Computed values

Calculations on Rh on Rh(100), at 620 K and 0.5 ML/s with PBE barriers and bonds in kinetic Monte Carlo yield a log10(island count per cm2) of 12.55 and a relative exposed seed area (1 ML deposited) of 9.28 %. Calculations on Pd deposited on Pd(100) at 380 K at a rate of 0.2 ML/s with PBE barriers and bonds in kinetic Monte Carlo yield a log10(island count per cm2) of 12.95 and a relative exposed seed area (1 ML deposited) of 13.7 %.